r²SCAN predicts that Cr1 S3 V1 (P21/m) has an energy above the hull (EAH) of 11 meV atom⁻¹, an energy of cohesion of 4.53 eV per atom and a mass density of 3.79 g/cc.
r2SCAN+rVV10 predicts that P63/mmc Hf2S(0001) on R-3c Ni3C(01-12) has an ideal work of separation of 5.09 J m-2, a shortest interatomic distance across the interface of 2.39 Å and a work function difference (Hf2S minus Ni3C) of -0.17 eV.
r²SCAN predicts that Zr4ON (C2/c) has a mean Bader charge on zirconium atoms of 0.89 e, a mean Bader charge on oxygen atoms of -1.52 e and a mean Bader charge on nitrogen atoms of -2.03 e.
r2SCAN+rVV10 predicts that As3 Ba2 Cu1 (Fmmm) has a first-neighbor distance r(Cu–As) of 2.32 Å and a first-neighbor distance r(Ba–As) of 3.31 Å.
r2SCAN+SOC gives free carriers (electrons) in Al1 P3 Si1 (Pnma) (remark: The undoped crystal's own electrons and holes change the coefficient by 10 μV/K or more up to 10¹⁸ per cm³ at 600 K and up to 10¹⁹ at 900 K, and the second set's often at heavier doping and lower temperature too. Those values hang on the gap, and on giving electrons and holes the same relaxation time. r2SCAN usually makes a gap too narrow. HSE06 gives these bands a gap of 0.87 eV) a peak τ-scaled power factor σS²/τ at 300 K of 4.7 ×10¹⁰ W/(m K² s), a peak τ-scaled power factor σS²/τ at 600 K of 13 ×10¹⁰ W/(m K² s) and a peak τ-scaled power factor σS²/τ at 900 K of 24 ×10¹⁰ W/(m K² s).
r²SCAN predicts that Cu1 Mg1 Pd1 Si1 (F-43m) (remark: metallic, and in good metals electrons carry most of the heat) has a Pugh's ratio B/G of 4.29, a speed of sound (longitudinal) of 5.04 km s⁻¹, a transverse wave speed c_T of 2.12 km s⁻¹, an average elastic wave velocity v_m of 2.40 km s⁻¹, a Debye temperature of 298 K and a minimum lattice thermal conductivity of 0.90 W m⁻¹ K⁻¹.
r2SCAN+rVV10 gives Mo1 O2 Rb2 S2 (C2/c) a S 3p electron count per atom (filled states) of 4.7 and a barycentre of the filled part of the S 3p band referenced to the valence band edge E_v of -1.40 eV.
r2SCAN+rVV10 gives Hg3 Rb2 Te2 (C2/m) a Hg–Hg nearest-neighbor distance of 2.75 Å, a first-neighbor distance r(Hg–Te) of 3.06 Å and a first-neighbor distance r(Rb–Hg) of 3.58 Å.
r²SCAN gives Be4 O7 Te1 (F-43m) a first-neighbor distance r(Be–O) of 1.62 Å and a first-neighbor distance r(Te–O) of 1.92 Å.
r2SCAN+SOC predicts that Co2 Cu1 Pd6 (P-6m2) has a local orbital moment on Co for spin quantisation along the c axis of 0.103 μB and a m_orb(Co) for M ∥ a of 0.069 μB.
r²SCAN gives La2 O5 W1 (I4/m) a maximum on-site magnetic moment of 0.24 μB, a magnetisation μ_0M of 0.00 T and an energy of the lowest non-ferromagnetic order relative to the ferromagnetic state of -16 meV per magnetic atom.
r2SCAN+SOC gives free carriers (electrons) in In2 O6 Te1 (P321) an absolute Seebeck coefficient S(T = 300 K) at doping level N = 1e+18 cm⁻³ of -312 μV/K, an absolute Seebeck coefficient S(T = 300 K) at doping level N = 1e+19 cm⁻³ of -135 μV/K and an absolute Seebeck coefficient S(T = 300 K) at doping level N = 1e+20 cm⁻³ of -35 μV/K.
PET-OMAD-S (machine-learned potential) predicts that Sr4SbAs (Cmcm) has a lowest optical-branch frequency at the BZ center (negative for an imaginary mode) of -56.83 1/cm.
r²SCAN gives the complex formed by Lu replacing Hf and N replacing O in monoclinic HfO2 (remark: the host may rearrange around Lu_Hf–N_O(+1)) a metastable trap level E_t − E_v (+/0) of 1.48 eV.
r²SCAN gives Y3Cu4Ge2 (P-62m) an ε′(633 nm) of 5.2 and an imaginary part of the dielectric function at 633 nm of 15.
HSE06+SOC gives electrons in IrAsSe (Pca21) an absolute Seebeck coefficient S(T = 300 K) at doping level N = 1e+18 cm⁻³ of -444 μV/K, an absolute Seebeck coefficient S(T = 300 K) at doping level N = 1e+19 cm⁻³ of -250 μV/K, an absolute Seebeck coefficient S(T = 300 K) at doping level N = 1e+20 cm⁻³ of -90 μV/K and an absolute Seebeck coefficient S(T = 300 K) at doping level N = 1e+21 cm⁻³ of -48 μV/K.